Calculated properties

With DFT-r2SCAN, we obtain for trigonal Hf1 Mo1 N2 (P-3m1) a volume of the conventional unit cell of 43.59 Å³ and a number of formula units Z of 1.

With DFT-r2SCAN, we obtain for orthorhombic Ba1 Gd2 O4 (Pnma) a unit cell volume of 452.2 Å³ and a number of formula units Z of 4.

Calculations on tetragonal Al4 Ir1 Pt3 Sr2 (P-4m2) with vdW-DF-C09 yield a volume of the unit cell (10 atoms) of 193.3 Å³ and a volume per atom of 19.33 Å³.

With DFT-r2SCAN, we obtain for trigonal Hf1 N3 Zr2 (P-3m1) a conventional cell volume of 71.46 Å³, a number of formula units Z of 1 and a volume per atom of 11.91 Å³.

Calculations on monoclinic Ag2 Al2 Cu1 Pt1 (C2) with DFT-PBEsol (remark: doubtful: the cells may differ in a second way, such as a distortion that only some of them made, so their differences needn't come from the stated change) yield a unit cell volume of 180.8 Å³ and a number of atoms in the cell of 12.

Calculations on rhombohedral Nb3 O6 Zr1 (R-3) with DFT-r2SCAN yield a volume of the conventional unit cell (hexagonal axes) of 843.6 Å³ and a number of atoms in the cell of 60.

Calculations on cubic C4 Hf3 W1 (Pm-3m) with MACE-MPA-0 (machine-learned potential) yield a unit cell volume (Z = 1) of 95.17 Å³ and a volume per atom of 11.90 Å³.

With DFT-r2SCAN, we obtain for hexagonal La1 O6 Sb1 Te1 (P6322) a conventional cell volume (Z = 2) of 272.5 Å³.

With DFT-PBEsol, we obtain for orthorhombic B1 Hf2 Ni2 Rh3 Ti1 (Amm2) a cell volume V of 242.0 Å³ and a number of formula units Z of 2.

Calculations on tetragonal Al2 Cu1 Mo1 (P4/mmm) with DFT-r2SCAN yield a unit cell volume of 55.84 Å³ and a number of atoms in the cell of 4.

With SevenNet-0 (machine-learned potential), we obtain for M-yttrium orthoniobate a cell volume V (Z = 4) of 306.9 Å³.

Calculations on tetragonal As1 H1 Li1 Y1 (P4/nmm) with r2SCAN+rVV10 yield a unit cell volume of 136.2 Å³ and a number of atoms in the cell of 8.

With DFT-r2SCAN, we obtain for orthorhombic ZnAlF5·2H2O (Imma) a conventional cell volume of 481.0 Å³ and a number of formula units Z of 4.

With r2SCAN+SOC, we obtain for Hf2AuB2 (Cmmm) a volume of the conventional unit cell (10 atoms) of 136.6 Å³.

With PET-OMat-S (machine-learned potential), we obtain for orthorhombic Ir7 Nb5 (Pmm2) a volume of the unit cell of 191.1 Å³ and a number of formula units Z of 1.

Calculations on LaBiAl2O6 (P-3m1) with DFT-HSE06 yield a unit cell volume of 131.2 Å³ and a number of atoms in the cell of 10.

With DFT-r2SCAN, we obtain for orthorhombic Al5 Mg1 Ni1 (Cmc21) a volume of the conventional unit cell (Z = 4) of 434.8 Å³ and a volume per atom of 15.53 Å³.

With DFT-r2SCAN, we obtain for Sc5GeS5 (C2/m) a unit-cell volume (Z = 2) of 436.5 Å³.

With r2SCAN+rVV10, we obtain for monoclinic Hf1 K3 Pu2 Se6 (C2/m) a cell volume V of 683.0 Å³ and a number of formula units Z of 2.

With DFT-HSE06, we obtain for cubic Pb1 Se4 Zn3 (Pm-3m) a conventional cell volume of 173.9 Å³ and a number of atoms in the cell of 8.

With PET-OMat-S (machine-learned potential), we obtain for tetragonal Fe1 Ni1 (P4mm) a cell volume of 89.63 Å³, a number of formula units Z of 4 and a volume per atom of 11.20 Å³.

Calculations on hexagonal Ba1 Sr1 Tl6 (P-6m2) with DFT-r2SCAN yield a cell volume V (8 atoms) of 256.4 Å³.

Calculations on orthorhombic Ba1 S4 Sn1 Sr1 (Ama2) with DFT-r2SCAN yield a cell volume V (28 atoms) of 813.1 Å³.

Calculations on TlSe-type InGaSe2 with DFT-r2SCAN yield a conventional cell volume of 412.9 Å³ and a number of atoms in the cell of 16.